DFT results

| compound | space group | system | method | mean nearest-neighbour (NN) spacing [angstrom] | min. Al–1NN distance [angstrom] | longest Al bond length in the first coordination shell [angstrom] |
|---|---|---|---|---|---|---|
| intermetallic IrNiCu3Al5 | Cm | strained +4.5% in shear between [100] and [010] | DFT-r2SCAN | 2.440 | 2.426 | 2.961 |